{"formula": "NbCo₄Ag", "sg": "F-43m", "xc": "DFT-r2SCAN", "enthalpy of formation [eV per atom]": 0.1}